Computed values

NiSn with platinum occupying 3 out of 10 nickel sites and zinc occupying 3 out of 10 tin sites by r2SCAN (remark: it fails the test of stability) => volume change on formation from the elements -5.05 %, heat of formation (ΔH_form) -0.2834 eV/atom, energy relative to competing phases 0.1027 eV/atom
CuSn with 5 of 10 Cu atoms replaced by Co by r2SCAN => volume change on formation from the elements -7.49 %, heat of formation (ΔH_form) -0.0177 eV/atom, energy relative to competing phases 0.015 eV/atom
Ni3Ga7 crystal by r2SCAN => volume change on formation from the elements -11.95 %, heat of formation (ΔH_form) -296.2 kJ/mol, energy relative to competing phases 12.9 kJ/mol, Young's modulus E 182.100 GPa, bulk modulus B 118.7 GPa, shear modulus (μ) 73.2 GPa
Ni3Sn2 with copper occupying 1 out of 12 nickel sites and indium occupying 4 out of 8 tin sites by r2SCAN => volume change on formation from the elements -12.62 %, heat of formation (ΔH_form) -0.2107 eV/atom, energy relative to competing phases 0.0112 eV/atom
Ni2In3 with 2 of 8 Ni atoms replaced by Pd by r2SCAN => volume change on formation from the elements -10.78 %, heat of formation (ΔH_form) -0.2994 eV/atom, energy relative to competing phases 0.0080 eV/atom
Pd3Sn crystal by r2SCAN => volume change on formation from the elements -11.43 %, heat of formation (ΔH_form) -208.92 kJ/mol, energy relative to competing phases -41.52 kJ/mol, Young's modulus E 161.300 GPa, bulk modulus B 166.7 GPa, shear modulus (μ) 60.2 GPa
Cu11Sb3 with silver occupying 11 out of 22 copper sites and zinc occupying 3 out of 6 antimony sites by r2SCAN (remark: it fails the test of stability) => volume change on formation from the elements -4.68 %, heat of formation (ΔH_form) 0.0513 eV/atom, energy relative to competing phases 0.075 eV/atom
NiSb2 with cobalt occupying 2 out of 8 nickel sites and bismuth occupying 3 out of 16 antimony sites by r2SCAN (remark: it fails the test of stability) => volume change on formation from the elements -15.2 %, heat of formation (ΔH_form) -0.127 eV/atom, energy relative to competing phases 0.053 eV/atom
AuAl2 with 1 of 14 Al atoms replaced by Ga by r2SCAN => volume change on formation from the elements 9.06 %, heat of formation (ΔH_form) -0.464 eV/atom, energy relative to competing phases 0.00099 eV/atom
Ni13In9 with zinc occupying 6 out of 13 nickel sites and aluminum occupying 3 out of 9 indium sites by r2SCAN (remark: it fails the test of stability) => volume change on formation from the elements -7.50 %, heat of formation (ΔH_form) -0.177 eV/atom, energy relative to competing phases 0.13 eV/atom
Pt7Zn12 with 5 of 24 Zn atoms replaced by Bi by r2SCAN (remark: it fails the test of stability) => volume change on formation from the elements -4.44 %, heat of formation (ΔH_form) -0.391 eV/atom, energy relative to competing phases 0.11 eV/atom
PdSn3 crystal by r2SCAN => volume change on formation from the elements -5.93 %, heat of formation (ΔH_form) -116.0 kJ/mol, energy relative to competing phases 5.6 kJ/mol
Au4Al with 1 of 4 Al atoms replaced by Sn by r2SCAN => volume change on formation from the elements -1.86 %, heat of formation (ΔH_form) -0.157 eV/atom, energy relative to competing phases 0.022 eV/atom
Pt3In by r2SCAN => volume change on formation from the elements -10.3 %, heat of formation (ΔH_form) -167.6 kJ/mol, energy relative to competing phases -26.8 kJ/mol, Young's modulus E 189 GPa, bulk modulus B 219 GPa, shear modulus (μ) 70 GPa
PdSn4 with gold occupying 1 out of 4 palladium sites and lead occupying 8 out of 16 tin sites by r2SCAN => volume change on formation from the elements -0.75 %, heat of formation (ΔH_form) -0.1686 eV/atom, energy relative to competing phases 0.0458 eV/atom
Au3In with 9 of 18 Au atoms replaced by Fe by r2SCAN (remark: it fails the test of stability) => volume change on formation from the elements -5.57 %, heat of formation (ΔH_form) 0.0235 eV/atom, energy relative to competing phases 0.1585 eV/atom
Pd3Bi with Ag on 5 of 24 Pd sites by r2SCAN => volume change on formation from the elements -13.9 %, heat of formation (ΔH_form) -0.214 eV/atom, energy relative to competing phases 0.013 eV/atom
PtAl with 3 of 12 Al atoms replaced by In by r2SCAN => volume change on formation from the elements -8.80 %, heat of formation (ΔH_form) -0.938 eV/atom, energy relative to competing phases 0.044 eV/atom
AuZn3 with cobalt occupying 2 out of 8 gold sites and tin occupying 7 out of 24 zinc sites by r2SCAN (remark: it fails the test of stability) => volume change on formation from the elements -0.504 %, heat of formation (ΔH_form) -0.0467 eV/atom, energy relative to competing phases 0.090 eV/atom
AgAl crystal by r2SCAN => volume change on formation from the elements -0.383 %, heat of formation (ΔH_form) -4.62 kJ/mol, energy relative to competing phases -4.6 kJ/mol
PdSn3 with 4 of 8 Pd atoms replaced by Ni by r2SCAN => volume change on formation from the elements -7.31 %, heat of formation (ΔH_form) -0.2069 eV/atom, energy relative to competing phases 0.0219 eV/atom
Ni3Sn with Cu on 2 of 18 Ni sites by r2SCAN => volume change on formation from the elements -14.82 %, heat of formation (ΔH_form) -0.1430 eV/atom, energy relative to competing phases 0.0230 eV/atom
NiSb crystal by r2SCAN => volume change on formation from the elements -18.7 %, heat of formation (ΔH_form) -49.2 kJ/mol, energy relative to competing phases -17.4 kJ/mol, Young's modulus E 151 GPa, bulk modulus B 124 GPa, shear modulus (μ) 58 GPa
Ni3Al with 2 of 5 Al atoms replaced by Sb by r2SCAN => volume change on formation from the elements -13.7 %, heat of formation (ΔH_form) -0.296 eV/atom, energy relative to competing phases 0.0094 eV/atom
Pd5Al with Fe on 1 of 20 Pd sites by r2SCAN => volume change on formation from the elements -2.76 %, heat of formation (ΔH_form) -0.486 eV/atom, energy relative to competing phases -0.0027 eV/atom
PdIn crystal by r2SCAN => volume change on formation from the elements -15.39 %, heat of formation (ΔH_form) -110.50 kJ/mol, energy relative to competing phases 0.14 kJ/mol, Young's modulus E 91.400 GPa, bulk modulus B 133.7 GPa, shear modulus (μ) 33.0 GPa
AgAl with 3 of 10 Al atoms replaced by Ga by r2SCAN => volume change on formation from the elements -2.55 %, heat of formation (ΔH_form) -0.00528 eV/atom, energy relative to competing phases 0.013 eV/atom
AgIn2 crystal by r2SCAN => volume change on formation from the elements -3.84 %, heat of formation (ΔH_form) -12.63 kJ/mol, energy relative to competing phases -4.8 kJ/mol, Young's modulus E 51.0 GPa, bulk modulus B 61 GPa, shear modulus (μ) 19 GPa
Cu3Sn with silver occupying 15 out of 30 copper sites and bismuth occupying 5 out of 10 tin sites by r2SCAN (remark: it fails the test of stability) => volume change on formation from the elements -6.95 %, heat of formation (ΔH_form) 0.0826 eV/atom, energy relative to competing phases 0.095 eV/atom
PtSn by r2SCAN => volume change on formation from the elements -5.33 %, heat of formation (ΔH_form) -129.20 kJ/mol, energy relative to competing phases -24.80 kJ/mol, Young's modulus E 132.800 GPa, bulk modulus B 145.3 GPa, shear modulus (μ) 49.3 GPa
Cu6Sn5 with palladium occupying 4 out of 12 copper sites and indium occupying 2 out of 10 tin sites by r2SCAN => volume change on formation from the elements -6.09 %, heat of formation (ΔH_form) -0.2470 eV/atom, energy relative to competing phases 0.0031 eV/atom
Pt5Al3 with 5 of 12 Al atoms replaced by Zn by r2SCAN => volume change on formation from the elements -5.25 %, heat of formation (ΔH_form) -0.801 eV/atom, energy relative to competing phases -0.0016 eV/atom